Computed values

[DFT (PBEsol)] TiNb3Co4Ni2Al2 [Cm] (remark: doubtful: the cell and its end members may not have kept one structure): energy of mixing from Ti2Co2NiAl and Nb2Co2NiAl in the Cmmm structure = 16.71 meV/atom